Within r²SCAN, EuBrF in Pnma is found to have a cell volume V of 272.6 Å³ and a number of formula units Z of 4.